According to PBE+U, rutile chromium dioxide (P4₂/mnm, no. 136) has a magnetic moment per formula unit of 2.00 μB.

At the r2SCAN+rVV10 level, In₃BrCl₂ (Cmcm, no. 63) shows a total magnetic moment of 0.00 μB/formula unit.